Sr-åkermanite (Sr2MgSi2O7) [P-421m], temperature: 300, mass of: Sr, mass: 137.3 by Boltzmann equation in r2SCAN, with Sr's mass set to 137.3 -> coherence fraction κC/(κP + κC) at room temperature from r2SCAN BTE calculations with one element's mass modified 17.23 %, 4-phonon to total scattering rate ratio τ_4ph⁻¹/τ_tot⁻¹ for heat-carrying modes with one element's mass rescaled (phonon BTE, r2SCAN, 300 K) 8.7 %, phonon MFP at 50% κL accumulation at room temperature from the r2SCAN BTE with the atomic mass of one element modified 30.3 nm, κL along a at room temperature (BTE, r2SCAN, one element's mass modified) 2.79 W/(m·K), r2SCAN lattice thermal conductivity κ_lat in the b direction at room temperature from the Boltzmann transport equation with one element's mass altered 2.79 W/(m·K), c-axis lattice thermal conductivity at room temperature from the Boltzmann transport equation in r2SCAN with the atomic mass of one element altered 1.93 W/(m·K)
monoclinic GeO6Te2 [#14], temperature: 300, mass of: Te, mass: 209.0 by Boltzmann equation in r2SCAN, with Te's mass set to 209 -> coherence fraction κC/(κP + κC) at room temperature from r2SCAN BTE calculations with one element's mass modified 2.61 %, 4-phonon to total scattering rate ratio τ_4ph⁻¹/τ_tot⁻¹ for heat-carrying modes with one element's mass rescaled (phonon BTE, r2SCAN, 300 K) 8.0 %, phonon MFP at 50% κL accumulation at room temperature from the r2SCAN BTE with the atomic mass of one element modified 59.6 nm, κL along a at room temperature (BTE, r2SCAN, one element's mass modified) 10.74 W/(m·K), r2SCAN lattice thermal conductivity κ_lat in the b direction at room temperature from the Boltzmann transport equation with one element's mass altered 4.08 W/(m·K), c-axis lattice thermal conductivity at room temperature from the Boltzmann transport equation in r2SCAN with the atomic mass of one element altered 6.80 W/(m·K)